Computed values

- Mg8Au3Bi2 (Cmmm): r²SCAN ΔE_hull 39 meV/atom, E_coh 2.61 eV atom⁻¹, DOS at the Fermi level 0.22 per eV per atom, bare Sommerfeld coefficient 6.6 mJ/(mol K²), crystal density 6.68 g/cm3, E_form (SOC) -0.422 eV atom⁻¹
- Cr4 Hf1 Ti1 (F-43m): r²SCAN ΔE_hull 100 meV/atom, E_coh 4.07 eV atom⁻¹, DOS at the Fermi level 0.49 per eV per atom, bare Sommerfeld coefficient 6.96 mJ/(mol K²), crystal density 8.62 g/cm3, E_form (SOC) 0.092 eV atom⁻¹
- Mg5Ag (R32): r²SCAN ΔE_hull 37 meV/atom, E_coh 1.96 eV atom⁻¹, DOS at the Fermi level 0.26 per eV per atom, bare Sommerfeld coefficient 3.72 mJ/(mol K²), crystal density 3.07 g/cm3
- Sr4IrGa3 (Pmm2): r²SCAN ΔE_hull 36 meV/atom, E_coh 3.32 eV atom⁻¹, DOS at the Fermi level 0.60 per eV per atom, bare Sommerfeld coefficient 11.36 mJ/(mol K²), crystal density 5.26 g/cm3, E_form (SOC) -0.460 eV atom⁻¹
- Ce1 H1 Pt1 Sb1 (P3m1): r²SCAN ΔE_hull 0.0 meV/atom, E_coh 4.65 eV atom⁻¹, DOS at the Fermi level 0.36 per eV per atom, bare Sommerfeld coefficient 3.36 mJ/(mol K²), crystal density 10.03 g/cm3, E_form (SOC) -1.012 eV atom⁻¹
- Co3 Y4 (P-3): r²SCAN ΔE_hull 92 meV/atom, E_coh 4.39 eV atom⁻¹, DOS at the Fermi level 0.48 per eV per atom, bare Sommerfeld coefficient 7.84 mJ/(mol K²), crystal density 5.73 g/cm3
- LaYAl6 (R3m): r²SCAN ΔE_hull 45 meV/atom, E_coh 4.13 eV atom⁻¹, DOS at the Fermi level 0.33 per eV per atom, bare Sommerfeld coefficient 6.16 mJ/(mol K²), crystal density 3.89 g/cm3
- Pt3 Y5 (P63/mcm): r²SCAN ΔE_hull 41 meV/atom, E_coh 5.75 eV atom⁻¹, DOS at the Fermi level 0.90 per eV per atom, bare Sommerfeld coefficient 16.88 mJ/(mol K²), crystal density 8.94 g/cm3, E_form (SOC) -1.035 eV atom⁻¹
- Al2 Ba1 Sn2 (P4/nmm): r²SCAN ΔE_hull 77 meV/atom, E_coh 3.49 eV atom⁻¹, DOS at the Fermi level 0.34 per eV per atom, bare Sommerfeld coefficient 4.00 mJ/(mol K²), crystal density 5.16 g/cm3, E_form (SOC) -0.341 eV atom⁻¹
- L12 TaRh3 (Pm-3m): r²SCAN ΔE_hull 0.0 meV/atom, E_coh 6.72 eV atom⁻¹, DOS at the Fermi level 0.47 per eV per atom, bare Sommerfeld coefficient 4.40 mJ/(mol K²), crystal density 14.1 g/cm3, E_form (SOC) -0.649 eV atom⁻¹
- TbAuSn (P63mc): r²SCAN (remark: 4f levels left out) ΔE_hull 52 meV/atom, DOS at the Fermi level 0.12 per eV per atom, bare Sommerfeld coefficient 0.84 mJ/(mol K²), crystal density 11.15 g/cm3, E_form (SOC) -0.928 eV atom⁻¹
- Zr4Mo3 (P6/mmm): r²SCAN ΔE_hull 43 meV/atom, E_coh 5.71 eV atom⁻¹, DOS at the Fermi level 0.98 per eV per atom, bare Sommerfeld coefficient 16.17 mJ/(mol K²), crystal density 7.90 g/cm3
- Cu7 Pt4 (P-1): r²SCAN ΔE_hull 40 meV/atom, E_coh 4.67 eV atom⁻¹, DOS at the Fermi level 0.47 per eV per atom, bare Sommerfeld coefficient 12.1 mJ/(mol K²), crystal density 14.15 g/cm3, E_form (SOC) -0.123 eV atom⁻¹
- I6 In1 Mn1 Rb2 (P-1): r²SCAN+U+rVV10 ΔE_hull 56 meV/atom, DOS at the Fermi level 0.18 per eV per atom, bare Sommerfeld coefficient 4.2 mJ/(mol K²), crystal density 4.55 g/cm3, E_form (SOC) -1.059 eV atom⁻¹
- Al1 Ga1 Pt1 Ru1 (F-43m): r²SCAN ΔE_hull 66 meV/atom, E_coh 5.32 eV atom⁻¹, DOS at the Fermi level 0.32 per eV per atom, bare Sommerfeld coefficient 3.00 mJ/(mol K²), crystal density 11.87 g/cm3, E_form (SOC) -0.700 eV atom⁻¹
- Pt5TlSi (P4/mmm): r²SCAN ΔE_hull 20 meV/atom, E_coh 5.40 eV atom⁻¹, DOS at the Fermi level 0.43 per eV per atom, bare Sommerfeld coefficient 7.07 mJ/(mol K²), crystal density 17.63 g/cm3, E_form (SOC) -0.339 eV atom⁻¹
- MgZn2-type ErOs2: r²SCAN (remark: 4f levels left out) ΔE_hull 0.0 meV/atom, DOS at the Fermi level 1.01 per eV per atom, bare Sommerfeld coefficient 7.17 mJ/(mol K²), crystal density 17.28 g/cm3, E_form (SOC) -0.453 eV atom⁻¹
- O6 Rh3 Sc1 (Cmmm): r²SCAN ΔE_hull 47 meV/atom, E_coh 5.33 eV atom⁻¹, DOS at the Fermi level 0.36 per eV per atom, bare Sommerfeld coefficient 8.5 mJ/(mol K²), crystal density 6.75 g/cm3
- Cu1 Hf6 Sn2 (P-62m): r²SCAN ΔE_hull 0.0 meV/atom, E_coh 5.72 eV atom⁻¹, DOS at the Fermi level 0.70 per eV per atom, bare Sommerfeld coefficient 14.76 mJ/(mol K²), crystal density 12.11 g/cm3, E_form (SOC) -0.320 eV atom⁻¹
- Ta4 W3 (Cm): r²SCAN ΔE_hull 15 meV/atom, E_coh 8.04 eV atom⁻¹, DOS at the Fermi level 0.75 per eV per atom, bare Sommerfeld coefficient 12.32 mJ/(mol K²), crystal density 17.8 g/cm3, E_form (SOC) -0.077 eV atom⁻¹
- In2 Ni9 V1 (P4/mmm): r²SCAN ΔE_hull 27 meV/atom, E_coh 4.40 eV atom⁻¹, DOS at the Fermi level 0.55 per eV per atom, bare Sommerfeld coefficient 15.5 mJ/(mol K²), crystal density 9.33 g/cm3
- As2 Cs5 Ni1 (Cmcm): r²SCAN+rVV10 ΔE_hull 43 meV/atom, E_coh 2.26 eV atom⁻¹, DOS at the Fermi level 0.10 per eV per atom, bare Sommerfeld coefficient 1.84 mJ/(mol K²), crystal density 4.49 g/cm3
- Co6 Ga1 Sc12 (Im-3): r²SCAN ΔE_hull 63 meV/atom, E_coh 4.40 eV atom⁻¹, DOS at the Fermi level 0.65 per eV per atom, bare Sommerfeld coefficient 28.9 mJ/(mol K²), crystal density 4.49 g/cm3
- Ag4 Cu1 Se4 (P1): r²SCAN+rVV10 ΔE_hull 83 meV/atom, E_coh 3.12 eV atom⁻¹, DOS at the Fermi level 0.30 per eV per atom, bare Sommerfeld coefficient 6.39 mJ/(mol K²), crystal density 6.82 g/cm3